OsIr4Cu3 [P-6m2, No. 187] by DFT (r2SCAN) => volume of the conventional unit cell (Z = 1) 107.2 Å³
Ga3Bi3Te4Se2 [P-1, No. 2] by MACE-MPA-0 (machine-learned potential) => unit-cell volume 367.1 Å³, number of atoms in the cell 12
Sr2HfZrO6 [P4/mmm, No. 123] by DFT-LDA => unit-cell volume 135.5 Å³, number of formula units Z 1
HfMoN2 [P-6m2, No. 187] by TPSS => unit cell volume (Z = 1) 50.78 Å³, volume per atom 12.70 Å³
Al3N2P [P3m1, No. 156] by hybrid DFT (HSE06) => unit-cell volume 158.5 Å³, number of formula units Z 2, volume per atom 13.21 Å³
TaWS4 [P-3m1, No. 164] by r²SCAN+D3(BJ) => unit cell volume 224.4 Å³, number of atoms in the cell 12
BaThRh2 [P-6m2, No. 187] by DFT (r2SCAN) => unit cell volume (4 atoms) 106.4 Å³
SbInSe2 [Cm] by BEEF-vdW => unit cell volume 243.1 Å³, number of formula units Z 2
DyWO4Br [P-1, No. 2] by DFT (r2SCAN) => cell volume V 499.2 Å³, number of formula units Z 4
Al2TeSeAt2 [P-1] by PET-MAD-S 1.6+D3(BJ) (machine-learned potential) => unit cell volume 412.9 Å³, number of formula units Z 2
scandium sesquiselenide [R-3c, No. 167] by DFT-LDA => cell volume V (hexagonal axes) 682.6 Å³, number of formula units Z 6
LaPtAsO [P4/nmm, No. 129] by DFT (PBEsol) => cell volume V 145.1 Å³, number of formula units Z 2